Calculated properties

| Formula | Space group | System | Theory | Remark | Surface energy per unit area [J/m²] | measured |
|---|---|---|---|---|---|---|
| VSbO4 (011) | Pnna | - | r²SCAN | may be polar | 0.5 | - |
| Gd8MnAl7O24 (02-3) | P-1 | - | r²SCAN | - | 1.4 | - |
| NaErSe2 (0001) | R-3m | terminated by a half layer of Na, with Se beneath | r²SCAN | - | 0.5 | - |
| Na2CO3 (10-12) | P63/mmc | - | r2SCAN+rVV10 | perhaps lowered by a distortion | 0.5 | - |
| BaCrF5 | P212121 | (001) surface, ending in 2 F over BaF | r2SCAN+U | - | 0.4 | - |
| MnCo5Ga2 (100) | I4/mmm | film thickness 6.0 Å | GGA-PBEsol | - | 2.1 | - |
| SrAgP (11-20) | P63/mmc | film thickness 4.4 Å | HSE | - | 0.8 | - |
| 4H-SiC (10-16) | - | - | r²SCAN | may be polar | 3.5 | SiC (hexagonal, P63mc): mean surface energy = 3 J/m² |